Computed values

With r²SCAN, we obtain for Pb8Au3AgCa4 [I-42m] a unit cell volume of 847.5 Å³ and a number of formula units Z of 2. With GGA-PBEsol, we obtain for monoclinic KO3Cl [P2_1/m] a conventional cell volume of 172.5 Å³ and a number of atoms in the cell of 10. With GGA-PBE, we obtain for rock-salt SrTe [Fm-3m] a conventional cell volume of 303.3 Å³ and a number of formula units Z of 4. With r²SCAN, we obtain for Li3Mg2Zn7In3Se2S13 [P1] a unit cell volume of 649.8 Å³ and a number of formula units Z of 1. With revPBE, we obtain for CsTa3O12Se2 [P-3m1] a cell volume V of 310.1 Å³ and a number of atoms in the cell of 18. Calculations on Mg2STe [R-3m] with r²SCAN yield a cell volume V (hexagonal axes) of 523.6 Å³ and a number of atoms in the cell of 24. Calculations on ZnHgTe2 [I-42d] with r²SCAN yield a unit-cell volume of 506.3 Å³, a number of formula units Z of 4 and a volume per atom of 31.65 Å³. With GGA-PBEsol, we obtain for Al6Nb [C2/m] a unit-cell volume of 229.3 Å³ and a number of formula units Z of 2. With HSE, we obtain for AgCu4Sr [R3m] a unit-cell volume (hexagonal axes, Z = 3) of 318.5 Å³. With r²SCAN, we obtain for Ru2CsAs2 [I4/mmm] a conventional cell volume (10 atoms) of 243.5 Å³. Calculations on CrNb6 [C2/m] with r²SCAN yield a cell volume V of 238.9 Å³ and a number of formula units Z of 2. Calculations on Ca2YbSe3 [P-3m1] with r2SCAN+rVV10 yield a cell volume V of 151.9 Å³ and a number of atoms in the cell of 6.